Calculated properties

compound	symmetry	functional	remark	E_f [eV/atom]
trigonal AuLaMgP₂	P3m1	r²SCAN	-	-1.1
Mg4RuCu3	P4/mmm	r²SCAN	-	0.0
Rb5Mn2O8(O2)2	P21/m	r²SCAN	-	-1.5
tetragonal VHf₂Si₂	P4/mbm	PET-OMat-S (machine-learned potential)	-	-0.7
tetragonal Mn₂BaPSb	I4mm	r²SCAN	doubtful: it includes the strain energy of another functional's geometry	-0.6
YbIrIn5	P4/mmm	r²SCAN	-	-0.5
orthorhombic OsYB₂	Pnma	r²SCAN	-	-0.6
rhombohedral Pd₅Mg₄Sb₄	R3m	r²SCAN	-	-0.6
trigonal HgZn₇Se₇Te	P3m1	r²SCAN	-	-0.7
tetragonal Tc₂V₃O₁₀	P4₂/mnm	r²SCAN+U	-	-2.2
triclinic MnSi₄P₄	P1	r²SCAN	-	-0.2
Li4AgBr5	P3m1	r²SCAN+rVV10	-	-1.4
rhombohedral CuSbF₆	R3̄	SevenNet-l3i5 (machine-learned potential)	doubtful: it includes the strain energy of another functional's geometry	-2.0
Ca2GaN	P21/m	r²SCAN	-	-0.7
orthorhombic CuMg₆Si	Amm2	r²SCAN	-	0.0
monoclinic MoAs₂S	C2/m	r²SCAN	-	-0.4